Simulation summary

When a neutral K-site vacancy (12-fold site) in K8Na3Tl13 (No. 166) (24-atom cell) is calculated with HLE17, the mean density of states in a window of roughly ±0.4 eV centred on EF is 0.532 states/eV per atom. When a neutral O-site vacancy in BaSrMgTaO6 (No. 216) (40-atom cell) is calculated with r2SCAN+D3(BJ)-ATM, the mean density of states in a window of roughly ±0.4 eV centred on EF is 0.536 states/eV per atom. We ran r2SCAN+SOC on Nb3AlC2 (No. 194) and found that its mean density of states in a window of roughly ±0.4 eV centred on EF is 0.264 states/eV per atom. We ran DFT (PBEsol) on a neutral P-site vacancy in YCo2P2 (No. 164) (30-atom cell) and found that its mean density of states in a window of roughly ±0.4 eV centred on EF is 0.714 states/eV per atom. When Pb substituting for Nb (5-fold site) in Ba2Nb5O9 (P4/mmm) (1 in 10) is calculated with r2SCAN meta-GGA, the mean density of states in a window of roughly ±0.4 eV centred on EF is 0.200 states/eV per atom. We ran HSE12s on neutral antisite Hf on the Al sublattice in Hf3Rh2PdAl3 (No. 157) (27-atom cell) and found that its mean density of states in a window of roughly ±0.4 eV centred on EF is 0.426 states/eV per atom. When an O dopant on a N site (site 1 of 4) in ordered Hf0.125Zr0.875N (No. 187) (4.17% O) is calculated with BEEF-vdW, the mean density of states in a window of roughly ±0.4 eV centred on EF is 0.286 states/eV per atom. When a neutral Ca vacancy (site 1 of 2) in Ca3Mg4La (P4/mmm) (32-atom cell) is calculated with DFT (PBEsol), the mean density of states in a window of roughly ±0.4 eV centred on EF is 0.965 states/eV per atom. We ran rSCAN on HfNiGe (Pnma) and found that its mean density of states in a window of roughly ±0.4 eV centred on EF is 0.351 states/eV per atom. We ran HSE06 hybrid DFT on CdFeSn (No. 129) and found that its mean density of states in a window of roughly ±0.4 eV centred on EF is 0.323 states/eV per atom and its largest local magnetic moment (spin contribution) is 3.134 μ_B. When ordered HfTa0.5Nb0.5N (No. 99) is calculated with DFT (PBEsol), the mean density of states in a window of roughly ±0.4 eV centred on EF is 0.461 states/eV per atom and the energy relative to the composition-weighted average of HfNbN and HfTaN in their P4/nmm forms is -0.935 meV per atom. We ran vdW-DF3-opt1 on a neutral Pd vacancy in BaPd2Al9 (P6/mmm) (24-atom cell) and found that its mean density of states in a window of roughly ±0.4 eV centred on EF is 0.339 states/eV per atom. We ran r2SCAN+SOC on ordered Ca2SnTe3.5Se0.5 (No. 6) (remark: doubtful) and found that its mean density of states in a window of roughly ±0.4 eV centred on EF is 0.326 states/eV per atom. We ran GAM on PuCo2Si2 (No. 69) and found that its mean density of states in a window of roughly ±0.4 eV centred on EF is 1.676 states/eV per atom and its largest local magnetic moment (spin contribution) is 4.996 μ_B. When TaTi3V6W2 (No. 160) is calculated with DFT (PBEsol), the mean density of states in a window of roughly ±0.4 eV centred on EF is 1.511 states/eV per atom, the maximum zone-centre phonon frequency ω_max of the modelled cell is 379.0 1/cm and the energy relative to the composition-weighted average of Ta2V3W and Ti2V3W in their R-3m forms is -0.295 meV per atom. We ran HSE06 hybrid DFT on a neutral Sr-site vacancy in Sr3Ir4Sn4 (No. 121) (33-atom cell) and found that its mean density of states in a window of roughly ±0.4 eV centred on EF is 0.432 states/eV per atom.